GGA-PBEsol run on A15 trimolybdenum silicide [Pm-3n, #223] finished: unit-cell volume = 114.9 Å³, number of formula units Z = 2, volume per atom = 14.36 Å³
r²SCAN+rVV10 run on Eu4As2O [I4/mmm, #139] finished: unit cell volume = 351.3 Å³, number of formula units Z = 2
r²SCAN run on manganese iron telluride MnFe4Te4 [Pmm2, #25] finished: conventional cell volume = 211.1 Å³, number of atoms in the cell = 9
GGA-PBEsol run on Mg2Cd2HgSSe4 [Pm, #6] finished: unit cell volume = 535.8 Å³, number of formula units Z = 2
LDA+U run on zinc indium tin nitride ZnIn2SnN4 [Pmm2, #25] finished: volume of the unit cell = 112.2 Å³, number of formula units Z = 1, volume per atom = 14.02 Å³
GGA-PBE run on Co4AgCu3 [I4/mmm] finished: unit cell volume (16 atoms) = 195.3 Å³
PET-OMAD-S (machine-learned potential) run on KBiTe2 [R-3m] finished: unit-cell volume (hexagonal axes) = 433.9 Å³, number of formula units Z = 3, volume per atom = 36.16 Å³
r²SCAN+SOC run on yttrium cadmium aluminum germanide Y3CdAl3Ge2 [P-62m, #189] finished: unit cell volume = 187.9 Å³, number of atoms in the cell = 9
GGA-PBEsol run on intermetallic CaCuZn2Sn [Fmm2, #42] finished: unit-cell volume = 388.4 Å³, number of atoms in the cell = 20
r²SCAN run on Sr2Rh2ZnIn [Ibam] finished: unit cell volume (24 atoms) = 571.0 Å³
r²SCAN run on titanium tungsten carbide Ti3WC4 [Pm-3m, #221] finished: unit-cell volume = 80.80 Å³, number of formula units Z = 1
r²SCAN+U run on Ca3Ni3(AsO4)4 [P21/c, #14] finished: volume of the conventional unit cell (52 atoms) = 687.4 Å³, volume per atom = 13.22 Å³
r²SCAN+rVV10 run on indium gallium selenide InGa2Se3 [C2/c, #15] finished: unit cell volume (Z = 8) = 1257 Å³, volume per atom = 26.19 Å³
r²SCAN run on LaIr2B2N [Fmmm] finished: volume of the unit cell = 307.2 Å³, number of formula units Z = 4, volume per atom = 12.80 Å³
HSE run on SnGeO4 [Cmmm] finished: cell volume V = 127.3 Å³, number of formula units Z = 2, volume per atom = 10.61 Å³
r²SCAN run on TlAg2PO4 [I222, #23] finished: volume of the unit cell (Z = 2) = 237.0 Å³, volume per atom = 14.81 Å³
rev-vdW-DF2 run on lead tin oxide Pb3SnO4 [P4mm, #99] finished: unit-cell volume (Z = 1) = 158.8 Å³
PET-OMat-S+D3(BJ) (machine-learned potential) run on delafossite silver aluminate [R-3m, #166] finished: unit cell volume (hexagonal axes, 12 atoms) = 132.7 Å³
HSE run on cesium rubidium hydride CsRbH2 [R3m, #160] finished: volume of the unit cell (hexagonal axes, 12 atoms) = 355.9 Å³
r²SCAN run on silver copper aluminum selenide AgCuAl2Se4 [Amm2, #38] finished: volume of the conventional unit cell (Z = 2) = 369.2 Å³
r²SCAN run on antiperovskite Sc3AlC finished: unit cell volume = 91.25 Å³, number of atoms in the cell = 5, volume per atom = 18.25 Å³
LAK run on HLuO2 [Pa-3, #205] finished: cell volume V (16 atoms) = 165.6 Å³
SevenNet-l3i5 (machine-learned potential) run on Li5ClBr4 [I4/mmm, #139] finished: conventional cell volume = 406.1 Å³, number of formula units Z = 2
GGA-PBEsol run on SnGeSeTe [P4/mmm] finished: unit cell volume = 106.0 Å³, number of atoms in the cell = 4